LiHg2PS4 (Pmn21)
functional: r²SCAN
hull distance: 70 meV/atom
cohesive energy of the solid: 2.68 eV atom⁻¹
ρ_calc: 5.09 g/cm³
E_form (SOC): -0.465 eV atom⁻¹

monoclinic KInPu2Cl8 (potassium indium plutonium chloride) (P2/m)
functional: r²SCAN+rVV10
hull distance: 49 meV/atom
cohesive energy of the solid: 3.99 eV atom⁻¹
ρ_calc: 4.62 g/cm³
E_form (SOC): -2.176 eV atom⁻¹

C2H6N8O3 (P-1)
functional: r²SCAN+rVV10
hull distance: 398 meV/atom
cohesive energy of the solid: 4.18 eV atom⁻¹
ρ_calc: 1.79 g/cm³

tetragonal TmAgS2 (thulium silver sulfide) (I4_1md)
functional: r²SCAN
remark: 4f levels left out
hull distance: 18 meV/atom
ρ_calc: 6.66 g/cm³

triclinic Ac2CoPuO8 (actinium cobalt plutonium oxide) (P-1)
functional: r²SCAN+U
hull distance: 96 meV/atom
ρ_calc: 8.07 g/cm³
E_form (SOC): -2.775 eV atom⁻¹

monoclinic GeKO5Pu (C2/c)
functional: r²SCAN
hull distance: 65 meV/atom
cohesive energy of the solid: 5.19 eV atom⁻¹
ρ_calc: 5.83 g/cm³
E_form (SOC): -2.461 eV atom⁻¹

orthorhombic Ba3S5Si (Pnma)
functional: r²SCAN+rVV10
hull distance: 0.0 meV/atom
cohesive energy of the solid: 5.04 eV atom⁻¹
ρ_calc: 4.12 g/cm³
observed: density = 4.04 g/cm³ (X-ray diffraction)

orthorhombic Sr3CdO4 (strontium cadmium oxide) (Cmmm)
functional: r²SCAN
hull distance: 30 meV/atom
cohesive energy of the solid: 4.75 eV atom⁻¹
ρ_calc: 5.69 g/cm³